Within DFT-r2SCAN, CsCr3S5 in #12 is found to have an energy above hull of 0.0 meV/atom, a cohesive energy of 4.06 eV/atom and a density of 4.09 g/cm³.
Tl3InBr4 in #139 was studied in r2SCAN+rVV10, where its energy above hull equals 44 meV/atom, its cohesive energy equals 2.81 eV/atom, its density equals 6.08 g/cm³ and its formation energy with spin-orbit coupling equals -0.792 eV/atom.
Within r2SCAN+rVV10, C11H20Cl2GeN2 in #9 is found to have an energy above hull of 133 meV/atom, a cohesive energy of 4.31 eV/atom and a density of 1.54 g/cm³.
C10H23NOZn in P-1 was studied in r2SCAN+rVV10, where its energy above hull equals 102 meV/atom, its cohesive energy equals 4.10 eV/atom and its density equals 1.39 g/cm³.
Within r2SCAN+rVV10, MgZnTe2 in Pmn21 is found to have an energy above hull of 15 meV/atom, a cohesive energy of 2.89 eV/atom, a density of 4.67 g/cm³ and a formation energy with spin-orbit coupling of -0.757 eV/atom.
Ba2NiIrO6 in Fm-3m was studied in r2SCAN+U, where its energy above hull equals 0.0 meV/atom, its density equals 7.90 g/cm³ and its formation energy with spin-orbit coupling equals -2.009 eV/atom.
Ag2CdSnSe3S in #8 was studied in r2SCAN+rVV10, where its energy above hull equals 18 meV/atom, its cohesive energy equals 3.18 eV/atom, its density equals 5.58 g/cm³ and its formation energy with spin-orbit coupling equals -0.390 eV/atom.
Within r2SCAN+U+rVV10, KTlFe2I8 in #12 is found to have an energy above hull of 96 meV/atom, a density of 4.52 g/cm³ and a formation energy with spin-orbit coupling of -0.510 eV/atom.
Within r2SCAN+rVV10, C14H12N2O2 in #14 is found to have an energy above hull of 241 meV/atom, a cohesive energy of 5.14 eV/atom and a density of 1.46 g/cm³.
Within r2SCAN+U, Yb2CoRhO6 in #12 is found to have an energy above hull of 106 meV/atom and a density of 9.32 g/cm³.
Zr9VO20 in #1 was studied in r2SCAN+U, where its energy above hull equals 49 meV/atom and its density equals 5.69 g/cm³.
KNaP3 in Fmmm was studied in DFT-r2SCAN, where its energy above hull equals 23 meV/atom, its cohesive energy equals 2.92 eV/atom and its density equals 2.09 g/cm³.
Within DFT-r2SCAN, BaSr3In in #14 is found to have an energy above hull of 42 meV/atom, a cohesive energy of 2.20 eV/atom and a density of 3.45 g/cm³.
Within DFT-r2SCAN, Li3CrU2S6 in #2 is found to have an energy above hull of 60 meV/atom, a cohesive energy of 4.63 eV/atom, a density of 5.14 g/cm³ and a formation energy with spin-orbit coupling of -1.555 eV/atom.
Cs2LiRh3F12 in #166 was studied in DFT-r2SCAN, where its energy above hull equals 0.0 meV/atom, its cohesive energy equals 3.95 eV/atom and its density equals 4.83 g/cm³.
GaTaBr6 in #12 was studied in r2SCAN+rVV10, where its energy above hull equals 73 meV/atom, its cohesive energy equals 3.43 eV/atom, its density equals 4.87 g/cm³ and its formation energy with spin-orbit coupling equals -0.898 eV/atom.
Within DFT-r2SCAN, Gd2NpN4 in Pbam is found to have an energy above hull of 0.0 meV/atom, a cohesive energy of 6.17 eV/atom, a density of 10.01 g/cm³ and a formation energy with spin-orbit coupling of -1.694 eV/atom.
Fe4O5 in #63 was studied in r2SCAN+U, where its energy above hull equals 68 meV/atom and its density equals 5.58 g/cm³.
RbSrCl3 in #221 was studied in r2SCAN+rVV10, where its energy above hull equals 96 meV/atom, its cohesive energy equals 3.94 eV/atom and its density equals 2.63 g/cm³.
Within r2SCAN+rVV10, C8H7NO4 in P21/c is found to have an energy above hull of 386 meV/atom, a cohesive energy of 4.97 eV/atom and a density of 1.57 g/cm³.
Within r2SCAN+rVV10, TlAcI in #166 is found to have an energy above hull of 0.0 meV/atom, a cohesive energy of 3.66 eV/atom, a density of 7.80 g/cm³ and a formation energy with spin-orbit coupling of -1.136 eV/atom.
CsMnAs in #129 was studied in r2SCAN+rVV10, where its energy above hull equals 0.0 meV/atom, its cohesive energy equals 3.11 eV/atom and its density equals 5.16 g/cm³.
Y2CuAuO4 in #187 was studied in DFT-r2SCAN, where its energy above hull equals 95 meV/atom, its cohesive energy equals 5.88 eV/atom, its density equals 6.56 g/cm³ and its formation energy with spin-orbit coupling equals -2.514 eV/atom.
Within r2SCAN+rVV10, Cs2IrO2Cl4 in I4/mmm is found to have an energy above hull of 102 meV/atom, a cohesive energy of 3.60 eV/atom, a density of 4.32 g/cm³ and a formation energy with spin-orbit coupling of -1.380 eV/atom.